Simulation summary

[r²SCAN] Pd3S2 in R32, (11-23) surface: surface energy per unit area = 0.74 J/m2
[r²SCAN] CrMnNi4Sn2 in R-3m: reflectance trough wavelength = 440 nm, reflectance R(λ_dip) = 35 %
[HSE06] Sn3Ba4O10 in #64: calculated minimum vertical gap between the valence and conduction bands = 4.68 eV, calculated band gap in the presence of spin-orbit coupling = 4.66 eV, calculated smallest same-k valence-to-conduction gap with SOC = 4.68 eV
[rev-vdW-DF2] PN9 in #148: effective mass of electrons = 2.07 m_e
[r²SCAN] Ir4SiGe in Pmc21, 1 + 1 superlattice: density ρ = 17.28 g cm⁻³, mean nearest-neighbour (NN) spacing = 2.458 Å, lattice parameter a = 4.028 Å, unit-cell edge length b = 7.752 Å, unit cell dimension c = 5.352 Å, average nearest-neighbor distance around Si (CN = 7) = 2.481 Å
[DD-r2SCANH with spin-orbit coupling] Zn2Rb2O3 in #12: offset of the lowest direct gap above the band gap computed with DD-r²SCANH = 0.00 eV
[r²SCAN] Zn2NiMn in #139: Js = 0.91 T, spin polarisation P(EF) = -17 %
[r2SCAN+rVV10] SiC in #55: G = 190 GPa, modulus of elasticity = 445 GPa; vs expt.: SiC (hexagonal (α)): shear modulus 192 GPa (ceramic, 293 K, high purity, hot-pressed powder); SiC (α, P63mc): Young's modulus 400 GPa (ceramic, sintered)
[r²SCAN] Sr2YbSbO6 in P21/c: electron effective mass along [010] = 15 m_e
[HSE06] PaNd2Rb2S6 in #12 (remark: 4f levels left out): calculated E_gap = 1.87 eV
[r²SCAN] AgZr4C3 in #194, neutral point defect V_{C}, Wyckoff 2a, (x, y, z) = (0, 0, 0), C-rich chemical potentials: E_form = 2.22 eV
[r²SCAN] Ru2Co5Si in #55: bulk elastic modulus = 212 GPa